Computed values

| Compound | System | Functional | Remark | Result |
|---|---|---|---|---|
| amorphous InGaZnO4 | Mn on Ga's site, mean over sites | DFT-HSE06 | this method missed its lab check; a learned potential made the glass | vertical level above valence band (charge -1 to 0) 1.13 eV; vertical level below conduction band (charge -1 to 0) 1.56 eV |
| Ag contact to F-terminated diamond(110) | - | DFT-r2SCAN | - | interface energy -3.75 J/m² |